Calculated properties

r²SCAN+D3(BJ)-ATM predicts that B2MgSSe3 (Cm, monoclinic) (remark: doubtful: it includes the strain energy of another functional's geometry) has a ΔE_mix vs. I4/m MgB2S4 and I4/m MgB2Se4 of 3.360 meV/atom.
hybrid DFT (HSE06) predicts that Ti2Ta2Ru2Co3Ni3 (R3m) (1 + 1 superlattice) has a formation energy from the elements of 0.00 eV/atom.